DFT results

[r2SCAN] cubic Cs3AsO4 (space group I-43m): cell volume = 392.8 Å³, number of formula units Z = 2
[r2SCAN] hexagonal Ce2ReOs3 (space group P63/mmc): cell volume (Z = 2) = 219.6 Å³
[r2SCAN] monoclinic Y2ZnPdO6 (space group P21/c): cell volume = 229.2 Å³, number of formula units Z = 2
[HSEsol] LiLa2NbO6 (space group P21/c): cell volume = 250.4 Å³, number of atoms in the cell = 20
[PBE+D3(BJ)] Hf3ZrTeS4Se3 (space group Cm): cell volume = 570.6 Å³, number of atoms in the cell = 24
[r2SCAN] rhombohedral Sr2Au6Al3 (space group R-3c): cell volume (hexagonal axes, 66 atoms) = 1358 Å³, volume per atom = 20.58 Å³
[PBEsol] Cu3Ir4Ge2 (space group P-3m1): cell volume (9 atoms) = 118.1 Å³
[r2SCAN] orthorhombic In2SeS (space group Pmn21): cell volume (8 atoms) = 210.7 Å³, volume per atom = 26.34 Å³
[r²SCAN+rVV10] rhombohedral Ag3Sn3Se8 (space group R-3m): cell volume (hexagonal axes, 42 atoms) = 1065 Å³
[r2SCAN] monoclinic Mg3IrSi3 (space group C2/m): cell volume = 485.5 Å³, number of atoms in the cell = 28, volume per atom = 17.34 Å³
[PBEsol] beta-Fe2PO5 (remark: not the ground state): cell volume (32 atoms) = 358.6 Å³
[r2SCAN] YMn2O4 (space group P21/m): cell volume = 166.5 Å³, number of formula units Z = 2, volume per atom = 11.89 Å³
[r2SCAN] Au2ScInS4 (space group P2221): cell volume = 391.7 Å³, number of formula units Z = 2
[rev-vdW-DF2] rhombohedral SrBi2O4 (space group R-3m): cell volume (hexagonal axes, 21 atoms) = 422.4 Å³
[r2SCAN] rhombohedral Mg3NbN3F (space group R3m): cell volume (hexagonal axes) = 264.0 Å³, number of formula units Z = 3
[r2SCAN] monoclinic CuZnS4 (space group P21/c): cell volume (12 atoms) = 202.1 Å³